DFT results

IrCo2PtAl4 (R-3m) | LDA | cell volume (hexagonal axes) 296.5 Å³ | number of formula units Z 3 | volume per atom 12.35 Å³
BaAg4Te3 (Cmcm) | HSEsol | cell volume (Z = 4) 874.6 Å³ | volume per atom 27.33 Å³
NiMoP (P-62m) | MACE-MPA-0 (machine-learned potential) | cell volume (9 atoms) 116.2 Å³
Li3Zn (P6_3/mmc) | r2SCAN | cell volume (Z = 2) 132.9 Å³
BaSrNBr (R-3m) | r²SCAN+rVV10 | cell volume (hexagonal axes, Z = 6) 632.2 Å³ | volume per atom 26.34 Å³
CaCu2AlS4 (I-42m) | r2SCAN | cell volume 300.5 Å³ | number of atoms in the cell 16
Nd12Mn6Ga (Im-3) | PBE | cell volume 1007 Å³ | number of formula units Z 2 | volume per atom 26.49 Å³
Zr3Mn3BeAs2 (P-62m) | r2SCAN | cell volume 145.1 Å³ | number of atoms in the cell 9 | volume per atom 16.12 Å³
B20 ruthenium monosilicide | PBEsol | cell volume (Z = 4) 103.2 Å³
Ti4NiAl7 (Immm) | r2SCAN | cell volume (24 atoms) 364.3 Å³
In4GaAsSb4 (R-3m) | r2SCAN | cell volume (hexagonal axes) 787.2 Å³ | number of formula units Z 3 | volume per atom 26.24 Å³
NaBiSe2 (R-3m) | PBE | cell volume (hexagonal axes) 331.7 Å³ | number of formula units Z 3
IrPtSn4 (P4/mmm) | r2SCAN | cell volume 131.8 Å³ | number of atoms in the cell 6
MgMoF8 (P4/mcc) | r²SCAN+rVV10 | cell volume 227.0 Å³ | number of atoms in the cell 20
MgCd2HgSe4 (Pmm2) | MACE-MPA-0 (machine-learned potential) | cell volume (8 atoms) 237.3 Å³
IrRhZnAl (P-43m) | PBEsol | cell volume 211.5 Å³ | number of atoms in the cell 16 | volume per atom 13.22 Å³
Au3Li4 (Immm) | PET-OMat-S (machine-learned potential) | cell volume 214.5 Å³ | number of formula units Z 2
Mg30NiAlO32 (P4/mmm) | r²SCAN+U | cell volume 593.9 Å³ | number of formula units Z 1 | volume per atom 9.280 Å³
Fe14CoGa (Cmmm) | r2SCAN | cell volume (32 atoms) 377.0 Å³ | volume per atom 11.78 Å³
In6AsPS4 (C2/m) | SOGGA11 | cell volume (Z = 2) 522.2 Å³
Ti2NiSi2 (C2/m) | r2SCAN | cell volume 276.6 Å³ | number of atoms in the cell 20
Li3GdAg4 (Im-3m) | LAK | cell volume 338.8 Å³ | number of atoms in the cell 16
SiGeC2 (P-4m2) | AM05 | cell volume 44.40 Å³ | number of atoms in the cell 4 | volume per atom 11.10 Å³
TlScSe2 (P6_3/mmc) | HSE06 | cell volume 209.3 Å³ | number of atoms in the cell 8